Simulation summary

According to r2SCAN, hexagonal Sr₃FeN₃ in No. 176 (temperature: 600 K) (remark: metallic, and in good metals electrons carry most of the heat; the lattice part leaves out scattering by electrons, so may be too high) has a lattice thermal conductivity along the a axis within a single 100 nm grain of 1.4 W/m-K, a κ_L ∥ b (within one 100 nm grain) of 1.4 W/m-K and an intragranular κ_lat along the c axis (grain size 100 nm) of 2.2 W/m-K. According to r2SCAN, α-PbO2 in Pbcn has a PDOS(E_F) of lead 6s orbitals per eV per atom of Pb of 0.00, a PDOS(E_F) of lead 6p orbitals per eV per atom of Pb of 0.00 and a PDOS(E_F) of oxygen 2p orbitals per eV per atom of O of 0.034. According to r2SCAN, orthorhombic Pd₃Au₃Cu₂ (100) in No. 71 (film thickness 7.8 Å) has a density of states within about 0.2 eV of the Fermi energy of 0.440 states/eV per atom. According to r2SCAN, orthorhombic BaMg₁₀Al₂ (012) in No. 69 has a surface energy γ of 0.79 J/m2.